Computed values

Crystal & Space group & System & Method & Remark & Result & experiment \\
\hline
AlPS4 & No. 112 & Cl_S defect & r²SCAN+rVV10 with HSE06 band edges & - & unpaired electrons (charge +1) 0.00; unpaired electrons (charge 0) 1; unpaired electrons (charge -1) 0.00 & - \\
Tl2PbGeCl6 & C2/m & - & r²SCAN+rVV10 & - & calculated band gap 2.2 eV & - \\
AsGaO2S & No. 99 & - & MS1 & - & formation energy -1.0 eV/atom & - \\
42.5SiO2–42.5SrO–14.9Al2O3 glass (mol%) & - & - & r²SCAN+rVV10 & a learned potential made the glass & harmonic heat capacity (100 K) 0.247 J/(g K); harmonic heat capacity (150 K) 0.359 J/(g K); harmonic heat capacity (200 K) 0.447 J/(g K); harmonic heat capacity (250 K) 0.518 J/(g K); harmonic heat capacity (300 K) 0.575 J/(g K); harmonic heat capacity (400 K) 0.657 J/(g K) & - \\
MnSn2F6 & No. 15 & - & r²SCAN+U+rVV10 & - & volume 18 Å³/atom & - \\
ordered CoAs0.25P0.75 & No. 6 & - & r²SCAN & - & elastic constant (C11) 350 GPa; elastic constant (C12) 127 GPa; elastic constant (C13) 116 GPa; elastic constant (C22) 316 GPa; elastic constant (C23) 125 GPa; elastic constant (C33) 290 GPa & - \\
InZrI6 & C2 & - & r²SCAN+rVV10 & - & calculated band gap 0.1 eV & - \\
Ti4Co3Cu & Pmmm & - & r²SCAN & - & states at the Fermi level 0.55 per eV per atom & - \\
beta-B2O3 & - & N_O defect, site 8b at 0.21 0.13 0.35 & r²SCAN with HSE06 band edges & further charges may be stable & emission width at 300 K (electron capture at charge 0) 1.02 eV & - \\
TaPd5 & Cmmm & +0.8% biaxial strain in the (010) plane & MACE-MPA-0 (machine-learned potential) & - & energy relative to the unstrained cell 1.471 meV/atom; mean in-plane stress, positive in tension 1.855 GPa & - \\
HfTiN2 & R-3m & - & r²SCAN & - & states at the Fermi level 0.39 per eV per atom & - \\
Zr2GeC MAX phase & - & +2.25% biaxial strain in the (0001) plane, other dimensions held & HSE06 & - & density of states within about 0.2 eV of the Fermi level 0.300 states/eV per atom; energy relative to the unstrained cell 17.85 meV/atom; mean in-plane stress, positive in tension 7.413 GPa & - \\
Sc4MgIr2Cu & No. 166 & - & r²SCAN & metallic, and in good metals electrons carry most of the heat & bulk over shear modulus 3.21; longitudinal sound speed 4.69 km/s; transverse sound speed 2.20 km/s; mean sound speed 2.48 km/s; Debye temperature 283 K; minimum lattice thermal conductivity 0.75 W/(m K) & - \\
NiGa2S4 & P-3m1 & at 300 K & r²SCAN+rVV10 & - & median free path (heat carriers) 76 nm; median speed (heat carriers) 2.8 km/s; median lifetime (heat carriers) 24 ps & - \\
BaVMoO6 & No. 5 & - & r²SCAN+U & - & hole mass (along b) 3.4 m_e; hole mass (at 23° from a) 4.5 m_e; hole mass (at 18° from [101]) 15 m_e & - \\
C24H32N2NiO10 & P-1 & - & r²SCAN+rVV10 & - & energy above hull 125 meV/atom; cohesive energy 4.80 eV/atom; density 1.57 g/cm³ & - \\
CsNaPtAs2 & No. 63 & - & r²SCAN+rVV10 & - & electron effective mass 0.96 m_e & - \\
Na3Cd2TcO6 & No. 12 & - & r²SCAN & - & electron density of states mass 7.7 m_e; effective density of conduction states at 300 K 5.4e+20 per cm³; distance to the next conduction band of its spin 0.79 eV; hole mass 4.1 m_e; hole density of states mass 8.1 m_e; effective density of valence states at 300 K 5.8e+20 per cm³ & - \\
orthorhombic PtSi(101) on monoclinic LaTaO4(100) & - & - & r²SCAN+rVV10 & this method failed a lab check: work of separation & work of separation 0.98 J/m² & - \\
YPO & No. 62 & - & r²SCAN & - & mean Bader basin volume (Y) 12.8 Å³; mean Bader basin volume (P) 17.3 Å³; mean Bader basin volume (O) 13.5 Å³ & - \\
Ti2GaB3 & No. 44 & - & PET-OMat-S (machine-learned potential) & doubtful: the cell and its end members may not have kept one structure & energy of mixing from TiB2 and TiGa2 in the P6/mmm structure 320.9 meV/atom & - \\
rhombohedral YOF & R-3m & - & r²SCAN & - & electronic permittivity 3.24; ionic permittivity 9.04; refractive index 1.80; birefringence 0.064; reflectance below the gap 0.081; electronic polarisability 4.01 Å³ per formula unit & YOF (orthorhombic): refractive index = 1.76 (at 589 nm) \\
Ir3Si5 & No. 14 & Al_Si defect & a hydrogen-like model (on r²SCAN's band mass) & a hydrogen-like estimate & defect's deepest level, from the nearer band edge 0.01 eV; defect's acceptor level, above the valence-band top 0.01 eV & - \\
Rh5B2 & No. 187 & no spin & r²SCAN & - & formation energy -0.1 eV/atom & - \\
CdInPS & No. 160 & Sn_In defect, in the growth that favours it most & r²SCAN+rVV10 with HSE06 band edges & - & formation energy with Fermi level at valence band top (charge +1) -0.93 eV; formation energy with Fermi level at valence band top (charge 0) 0.64 eV & - \\
Pm-3m SrTl(100) on Pm-3m SrTiO3(100), fit 3 & - & - & r²SCAN+rVV10 & - & shortest distance across 2.59 Å; interface dipole -0.878 eV & - \\
Sc2MnNi3 & No. 65 & +0.8% uniaxial strain along [001] & PBEsol+DMFT & - & largest lasting moment of a d shell in the paramagnet 3.407 μB; largest instantaneous moment of a d shell 3.576 μB & - \\
interface between CuZn(110) and corundum-structured Ga2O3(01−12) & - & - & r²SCAN+rVV10 with HSE06 band edges & - & electron barrier 1.21 eV & - \\
Ta6CrRu3 & P21/m & - & r²SCAN & - & field gradient Vzz (Cr) 3.29 ×10²¹ V/m²; field gradient's asymmetry (Cr) 0.37; quadrupole coupling size (Cr) 11.9 MHz; highest NQR line (Cr) 6.10 MHz & - \\
Sr2PdAu3Sb4 & No. 115 & - & r²SCAN+rVV10 & - & quadrupole coupling size (Pd) 14.1 MHz; highest NQR line (Pd) 4.24 MHz & - \\
C14H8Mn2N2O10 & No. 14 & - & r²SCAN+rVV10 & - & energy above hull 167 meV/atom; cohesive energy 5.47 eV/atom; density 2.12 g/cm³ & - \\
Sc2In3PuTe6 & C2/m & - & r²SCAN+rVV10 & - & electron mass (at 2° from the normal to the bc plane) 3.6 m_e; electron mass (along b) 12 m_e; electron mass (at 2° from c) 12 m_e & - \\